- CoGa3 [P4_2/mnm]: r2SCAN magnetic moment per formula unit 0.00 μB
- Sc5Ti2B8C2H2 [R-3m]: r2SCAN total spin moment 0.00 μB/formula unit
- Ni4ThZn [F-43m]: r2SCAN magnetic moment per formula unit 0.00 μB
- CrO2 [I-42d]: r2SCAN+rVV10 magnetic moment 2.00 μB/formula unit